- Sc6P2S3 in C2/m: r2SCAN shear modulus 58.9 GPa, Young's modulus 145 GPa, Poisson ratio 0.23, density 3.36 g/cm³, hydrostatic bulk modulus 90.7 GPa, universal anisotropy index 0.47
- orthorhombic BaBi5 in Immm: r2SCAN+rVV10 shear modulus 9.8 GPa, Young's modulus 27.0 GPa, Poisson ratio 0.38, density 9.54 g/cm³, hydrostatic bulk modulus 37.5 GPa, universal anisotropy index 4.1